Q: What does r2SCAN meta-GGA give for Fe1 Si1 Ti1 (P-62m, no. 189)?
A: The unit-cell volume is 118.6 Å³ and the number of atoms in the cell is 9.

Task: estimate the r2SCAN+D3(BJ)-ATM result for H2 Hf1 S2 (C2/m, no. 12).
Answer: unit cell volume (Z = 2) 195.0 Å³

Q: What does PET-MAD-S 1.6 (machine-learned potential) give for GeSi5C6 (P3m1)?
A: The unit-cell volume is 127.4 Å³ and the number of formula units Z is 1.

Task: estimate the r2SCAN meta-GGA result for Al3 Hf2 Ir1 (Ama2, no. 40).
Answer: cell volume V (Z = 4) 398.4 Å³ and volume per atom 16.60 Å³

Task: estimate the r2SCAN+U result for Al1 Ni1 O6 Ta1 (P6322, no. 182).
Answer: volume of the conventional unit cell 171.7 Å³, number of atoms in the cell 18 and volume per atom 9.540 Å³

Q: What does r2SCAN meta-GGA give for Sn2OF5 (C2/m)?
A: The unit cell volume is 457.9 Å³, the number of atoms in the cell is 32 and the volume per atom is 14.31 Å³.

Q: What does WC give for Mg1 Pb1 Se2 (P4/mmm, no. 123)?
A: The volume of the conventional unit cell is 102.5 Å³, the number of atoms in the cell is 4 and the volume per atom is 25.61 Å³.

Task: estimate the SevenNet-l3i5 (machine-learned potential) result for silver antimony diselenide (P3m1, no. 156).
Answer: unit cell volume 125.7 Å³ and number of atoms in the cell 4

Task: estimate the rSCAN result for Al1 Ge1 K1 O4 (P31c, no. 159).
Answer: conventional cell volume 215.5 Å³, number of atoms in the cell 14 and volume per atom 15.39 Å³

Task: estimate the SevenNet-l3i5 (machine-learned potential) result for Al1 As3 In2 (P3m1, no. 156).
Answer: conventional cell volume 165.6 Å³, number of formula units Z 1 and volume per atom 27.60 Å³

Task: estimate the r2SCAN meta-GGA result for B2 Ni1 Ta2 (P4/mbm, no. 127).
Answer: conventional cell volume 111.1 Å³, number of atoms in the cell 10 and volume per atom 11.11 Å³

Task: estimate the DFT (PBE) result for Be15 Cu8 V6 (Fm-3m, no. 225).
Answer: unit cell volume 1167 Å³, number of formula units Z 4 and volume per atom 10.06 Å³